First-principles data

NiP₂RuSc (I4̄m2, No. 119); r2SCAN meta-GGA; absolute value of eQV_zz/h at the nickel nucleus: 0.527 MHz; Ni NQR frequency ν_NQR (highest line): 0.264 MHz; EFG tensor eigenvalue V_zz for Ru: -0.44 ×10²¹ V/m²; asymmetry parameter of the electric field gradient at Ru: 0.00; absolute value of eQV_zz/h at the ruthenium nucleus: 4.92 MHz; Ru NQR frequency ν_NQR (highest line): 1.48 MHz
Cs₂I₆Po (Fm3̄m, No. 225), (111) surface, CsI₃-terminated, with Po beneath, from the bulk band edges; HSE06 hybrid DFT; surface ionization energy: 6.32 eV
BIrPd (Fdd2, No. 43), (111) surface, B-terminated, with Ir beneath and, on the other side, Pd-terminated, with Pd and Pd beneath; r2SCAN meta-GGA; mean surface energy γ: 1.99 J m-2; mean direction-averaged surface stress (tensile positive): 2.4 N/m
GaSc₄Zn (P2₁/m, No. 11); r2SCAN meta-GGA; L*: 76; CIELAB a*: 1; CIE b*: 2; C*_ab: 3
ordered BaTe₀.₂S₀.₈ (C2/m, No. 12), negative charge carriers (e⁻); r2SCAN + spin-orbit coupling; peak τ-scaled power factor σS²/τ at 300 K: 11 ×10¹⁰ W/(m K² s); peak τ-scaled power factor σS²/τ at 600 K: 29 ×10¹⁰ W/(m K² s); peak τ-scaled power factor σS²/τ at 900 K: 48 ×10¹⁰ W/(m K² s)
S₄Tl₄Zr (P1̄, No. 2); r2SCAN+rVV10; conduction-band density-of-states effective mass: 1.2 m_0; effective conduction band density of states (300 K): 3.2e+19 cm⁻³; energy difference between the first and second conduction bands: 0.14 eV; effective mass of holes: 1.8 m_0; density of states effective mass of holes: 3.1 m_0; effective valence band density of states (300 K): 1.3e+20 cm⁻³
CsTlZn2P2 (P-3m1); MS-B86bl; reciprocal of the direction-averaged inverse hole effective mass: 0.206 m_0
HfLaO₁₁Ta₃ (C2, No. 5); r2SCAN meta-GGA; effective mass of electrons: 6.20 m_0
scandium/aluminum arsenide (110) interface; r2SCAN with HSE06 band edges (remark: this method failed a lab check: a barrier's change between two contacts on one III–V crystal; this method failed a lab check: a barrier's change between two nitrides or other such compounds on Si or Ge); n-SBH: 0.55 eV; p-SBH: 1.44 eV
CrMgO₃ (P1̄, No. 2); r2SCAN+U and HSE06; frequency of the highest polar LO mode: 805 cm⁻¹
Sr2Ir3Sb4 (Fmmm); r2SCAN meta-GGA; EFG tensor eigenvalue V_zz for Sr: 5.06 ×10²¹ V/m²; asymmetry parameter of the electric field gradient at Sr: 0.23; absolute value of eQV_zz/h at the strontium nucleus: 37.3 MHz; Sr NQR frequency ν_NQR (highest line): 6.20 MHz; EFG tensor eigenvalue V_zz for Sb: -22.7 ×10²¹ V/m²; asymmetry parameter of the electric field gradient at Sb: 0.15
Bi₄Br₃ISe₄ (Cm, No. 8); HSE06+D3(BJ); mean atomic volume: 31.1 Å³/atom
Ag₂CaSe₄ (I4₁/a, No. 88); optPBE-vdW; mean atomic volume: 25.6 Å³/atom
InN₅SiZr₂ (P6₃/mmc, No. 194); r2SCAN meta-GGA; net magnetization: 0.00 μB per atom
LiVN2 (I-42d), (111) surface; r2SCAN meta-GGA; surface energy σ: 1.77 J m-2
Li₉NO₃ (Pm3̄m, No. 221); r2SCAN meta-GGA; energy at which optical absorption first reaches 10 per micrometre: 4.568 eV; R(589 nm): 8.488 %; n(589 nm): 1.822; imaginary part of the refractive index at 589 nm: 0.000; n(193 nm): 2.009; imaginary part of the refractive index at 193 nm: 0.391
Ga₂InTi₃ (P4/mmm, No. 123); DFT-LDA; electronic density of states near the Fermi level (within about 0.2 eV): 0.723 states/eV per atom
YZnZr₂ (P4mm, No. 99), (110) surface, 4.6 Å film; HSE06 hybrid DFT; electronic density of states near the Fermi level (within about 0.2 eV): 0.794 states/eV per atom
MnO₈RuSr₄ (Cmmm, No. 65); r2SCAN+U; bulk modulus B: 127 GPa
SrIrNiP2 (I-4m2); r2SCAN meta-GGA; formation energy per atom: -0.86 eV per atom
C₂₀H₃₄N₄O₄S₂ (P1̄, No. 2); r2SCAN+rVV10; m_h* along [11̄0]: 5.9 m_0; hole effective mass at 3° from [110]: 16 m_0
MgIn12Ga6 (R-3); r2SCAN meta-GGA; In 5s orbital occupancy per atom: 1.2; indium 5s band centre (filled states only, Fermi level at zero): -4.87 eV; In 5p orbital occupancy per atom: 1.8; indium 5p band centre (filled states only, Fermi level at zero): -3.50 eV; Ga 4s orbital occupancy per atom: 1.2; gallium 4s band centre (filled states only, Fermi level at zero): -5.76 eV
Mg₂O₃Zn (Cmc2₁, No. 36), substitutional cerium on the zinc site (Ce_Zn); r2SCAN with HSE06 band edges (remark: further charges may be stable); E(2+/+) - E_VBM: 2.15 eV; E_CBM - E(2+/+): 2.15 eV
Cs₂F₅NaOTi (I4mm, No. 107); HSE06 hybrid DFT; calculated band-gap energy: 5.94 eV
AsCo₃O₈ (R3̄m, No. 166), at 10 GPa; r2SCAN meta-GGA; dilatation ΔV/V: -6.734 %
Cl₂NiO₈ (R3̄, No. 148); r2SCAN+rVV10; site-projected magnetic moment of Ni: 1.69 μB
MoGe2C3 (P3m1), on the lattice of MoSi2C3; r2SCAN meta-GGA; wavenumber of the lowest-lying optical phonon at the Brillouin zone centre (negative if imaginary): 89.31 cm⁻¹
SrPd5Ge2 (Immm), +3.6% biaxial strain in the (001) plane; PET-OMat-S (machine-learned potential); mean atomic volume: 19.0 Å³/atom
AlPt₂SbZr₂ (I4̄2d, No. 122); r2SCAN meta-GGA; stiffness coefficient c11: 223 GPa; stiffness coefficient c12: 107 GPa; stiffness coefficient c13: 105 GPa; stiffness coefficient c33: 220 GPa; stiffness coefficient c44: 74.3 GPa; stiffness coefficient c66: 73.8 GPa
MgRh₂Si₂Zn₃ (P3m1, No. 156), neutral silicon vacancy (V_Si) (site 1 of 2), 32-atom cell; TPSS; electronic density of states near the Fermi level (within about 0.4 eV): 0.300 states/eV per atom
Li₈N₂Se (I4₁md, No. 109), substitutional silicon on the nitrogen site (Si_N); r2SCAN with HSE06 band edges (remark: further charges may be stable); PL FWHM (300 K, hole capture, initial charge -1): 0.52 eV
BaF₆V (R3̄m, No. 166); revTPSS; net magnetization: 0.12 μB per atom